{"compound": "tungsten telluride WTe2", "space_group": "Pnma", "method": "r2SCAN+rVV10", "net moment [μB/formula unit]": 0.00}